Calculated properties

## Sc-Ir-Pd compound Sc4IrPd3 (space group P4/mmm)
DFT-r2SCAN results
remark: doubtful
density of states within about 0.2 eV of the Fermi energy: 0.506 states/eV per atom

## Mo-Ni compound MoNi (space group Pmma), strained +2.25% in shear between [001] and [100]
DFT-r2SCAN results
density of states within about 0.2 eV of the Fermi energy: 0.842 states/eV per atom
average band velocity magnitude at EF: 3.368 10⁵ m/s
E(ε) − E(0): 2.285 meV atom⁻¹
shearing stress: 2.499 GPa

## Mn-Ru-Bi compound MnRu2Bi (space group Fm-3m), fixed MnRu2Sb cell
WC results
density of states within about 0.2 eV of the Fermi energy: 0.718 states/eV per atom
average band velocity magnitude at EF: 2.762 10⁵ m/s
DOS spin polarization near EF: 92.96 %
maximum site-projected spin moment: 3.418 μ_B

## Ba-Ag-Al compound BaAgAl2 (space group R-3m)
DFT-HSE06 results
density of states within about 0.2 eV of the Fermi energy: 0.635 states/eV per atom
average band velocity magnitude at EF: 4.795 10⁵ m/s